First-principles data

According to r²SCAN+U+rVV10 shifted to the HSE06 gap, CsCaMnCl6 (space group C2, monoclinic) has a long-wavelength index of refraction of 1.71, an ε_∞ of 2.91, an index of refraction at 589 nm of 1.72, a long-wavelength refractive-index anisotropy of 0.145, a Δn(589 nm) of 0.233 and an optical absorption edge at 1 μm⁻¹ (direct transitions only) of 2.02 eV.